First-principles data

r²SCAN+rVV10 predicts that a-Si0.64Ca0.36O1.017N0.415 (remark: a learned potential made the glass) has a vibrational entropy at 300 K of 1.85 k_B per atom and a zero-point energy (ZPE) of 92.2 meV/atom.

r²SCAN+rVV10 predicts that amorphous 76.5ZnO–23.5In2O3 (mol%) (remark: a learned potential made the glass) has a vibrational entropy at 300 K of 2.81 k_B per atom and a zero-point energy (ZPE) of 57.9 meV/atom.

DFT (r2SCAN) gives amorphous Co87Zr13 (remark: a learned potential made the glass; some cells are partly ordered) a vibrational entropy at 300 K of 3.78 k_B per atom and a zero-point energy (ZPE) of 34.1 meV/atom.

r²SCAN+rVV10 predicts that amorphous 75HfO2–25TiO2 (mol%) (remark: a learned potential made the glass) has a vibrational entropy at 300 K of 2.35 k_B per atom and a zero-point energy (ZPE) of 69.5 meV/atom.

r²SCAN+rVV10 gives a-Hf0.88Al0.12O0.776N0.776 (remark: a learned potential made the glass) a vibrational entropy at 300 K of 2.41 k_B per atom and a zero-point energy (ZPE) of 70.0 meV/atom.

r²SCAN+rVV10 predicts that amorphous 46.8SnO2–31.9ZnO–14.9SiO2–6.4In2O3 (mol%) (remark: a learned potential made the glass) has a vibrational entropy at 300 K of 2.41 k_B per atom and a zero-point energy (ZPE) of 70.9 meV/atom.

r²SCAN+rVV10 gives amorphous 47.8ZnO–41.1SnO2–11.1In2O3 (mol%) (remark: a learned potential made the glass) a vibrational entropy at 300 K of 2.60 k_B per atom and a zero-point energy (ZPE) of 62.8 meV/atom.

r²SCAN+rVV10 predicts that a-H50N18Si17C15 (ρ = 1.943 g/cm³) (remark: a learned potential made the glass) has a vibrational entropy at 300 K of 1.052 k_B per atom and a zero-point energy (ZPE) of 204 meV/atom.

r²SCAN+rVV10 predicts that amorphous 33.3Bi2O3–66.7TiO2 (mol%) (remark: a learned potential made the glass) has a vibrational entropy at 300 K of 2.78 k_B per atom and a zero-point energy (ZPE) of 62.2 meV/atom.

r²SCAN+rVV10 predicts that amorphous Zr76Ba17Ti7 oxide (remark: a learned potential made the glass) has a vibrational entropy at 300 K of 2.47 k_B per atom and a zero-point energy (ZPE) of 65.0 meV/atom.

r²SCAN+rVV10 gives a-Si0.84Sr0.16O0.349N0.994 (remark: a learned potential made the glass) a vibrational entropy at 300 K of 1.59 k_B per atom and a zero-point energy (ZPE) of 102 meV/atom.

r²SCAN+rVV10 gives amorphous 43.9Nb2O5–37.4SiO2–18.7ZrO2 (mol%) (remark: a learned potential made the glass; the cells have voids) a vibrational entropy at 300 K of 2.20 k_B per atom and a zero-point energy (ZPE) of 79.0 meV/atom.